Computed values

Al3 Cr1 Hf2 (space group P6_3/mmc) | DFT (r2SCAN) | real part ε_1 of the complex permittivity for 633 nm light 0.81 | ε_2 at 633 nm 25
Mg2 N2 Zn1 (space group I4/mmm), positive charge carriers (holes) | r2SCAN + SOC (remark: The undoped crystal's own electrons and holes change the coefficient by 10 μV/K or more up to 10¹⁸ per cm³ at 600 K and up to 10¹⁹ at 900 K, and the second set's often at heavier doping and lower temperature too. Those values, of which some even have their sign reversed, hang on the gap, and on giving electrons and holes the same relaxation time. r2SCAN usually makes a gap too narrow. HSE06 gives these bands a gap of 1.33 eV) | max. power factor/τ (T = 300 K) 37 ×10¹⁰ W/(m K² s) | max. power factor/τ (T = 600 K) 86 ×10¹⁰ W/(m K² s) | max. power factor/τ (T = 900 K) 120 ×10¹⁰ W/(m K² s)